Computed values

C10H3Br2Cl2IN2 (P1) (under 1 GPa pressure) was studied in PBEsol+D3(BJ) (remark: doubtful), where its directionally averaged hole effective mass (harmonic mean) equals 8.103 mₑ. Within HSE06 hybrid DFT, potassium hexafluororuthenate(V) (KRuF6) (R-3) is found to have a directionally averaged hole effective mass (harmonic mean) of 4.762 mₑ, a largest single-site spin moment (m_max) of 2.281 μ_B and a median optical excitation energy of 10.60 eV. Ba3SSe2 (Immm) (+4.5% shear deformation between [001] and [100]) was studied in DFT (PBEsol), where its directionally averaged hole effective mass (harmonic mean) equals 0.483 mₑ, its strain energy per atom equals 8.906 meV/atom and its shear stress τ equals 1.866 GPa. Within r2SCAN meta-GGA, SnSi4C5 (I-4m2) (remark: doubtful) is found to have a directionally averaged hole effective mass (harmonic mean) of 0.519 mₑ.